{"compound": "C28H28N2NiO2S4", "space_group": "P-1", "method": "r2SCAN+rVV10", "abs(C_Q) for Ni [MHz]": 10.3, "highest NQR transition frequency for Ni [MHz]": 5.33, "electric field gradient V_zz at O [×10²¹ V/m²]": 16.0, "asymmetry parameter of the electric field gradient at O": 0.43, "abs(C_Q) for O [MHz]": 9.89, "highest NQR transition frequency for O [MHz]": 2.87}
{"compound": "C2H8ClN5O", "space_group": "P-1", "method": "r2SCAN+rVV10", "abs(C_Q) for Cl [MHz]": 3.18, "highest NQR transition frequency for Cl [MHz]": 1.60}
{"compound": "ScPtGaSi", "space_group": "C2/m", "method": "r2SCAN meta-GGA", "abs(C_Q) for Ga [MHz]": 10.4, "highest NQR transition frequency for Ga [MHz]": 5.19, "electric field gradient V_zz at Si [×10²¹ V/m²]": 1.61, "asymmetry parameter of the electric field gradient at Si": 0.72}
{"compound": "NaTlRuCl6", "space_group": "C2", "method": "r2SCAN+rVV10", "abs(C_Q) for Ru [MHz]": 217, "highest NQR transition frequency for Ru [MHz]": 63.6}
{"compound": "Au8GaAl2", "space_group": "C2/m", "method": "r2SCAN meta-GGA", "abs(C_Q) for Al [MHz]": 4.56, "highest NQR transition frequency for Al [MHz]": 1.24}
{"compound": "Nb2V3Ga", "space_group": "R-3m", "method": "r2SCAN meta-GGA", "abs(C_Q) for V [MHz]": 3.97, "highest NQR transition frequency for V [MHz]": 0.849, "electric field gradient V_zz at Ga [×10²¹ V/m²]": -4.36, "asymmetry parameter of the electric field gradient at Ga": 0.00, "abs(C_Q) for Ga [MHz]": 18.0, "highest NQR transition frequency for Ga [MHz]": 9.02}
{"compound": "Zn2Ge2AsP3", "space_group": "C2", "method": "r2SCAN meta-GGA", "abs(C_Q) for Ge [MHz]": 1.72, "highest NQR transition frequency for Ge [MHz]": 0.282, "electric field gradient V_zz at As [×10²¹ V/m²]": -18.8, "asymmetry parameter of the electric field gradient at As": 0.70, "abs(C_Q) for As [MHz]": 142, "highest NQR transition frequency for As [MHz]": 76.3}
{"compound": "Nb4CoP", "space_group": "P4/mcc", "method": "r2SCAN meta-GGA", "abs(C_Q) for Co [MHz]": 14.1, "highest NQR transition frequency for Co [MHz]": 3.02, "electric field gradient V_zz at P [×10²¹ V/m²]": 7.78, "asymmetry parameter of the electric field gradient at P": 0.00}